{"formula": "Tl2CeTmSe4", "sg": "P2/m", "xc": "r²SCAN+rVV10", "total magnetic moment without the Tm 4f contribution [μB per formula unit]": 1, "magnetic polarization J without the 4f moments of thulium [T]": 0.050}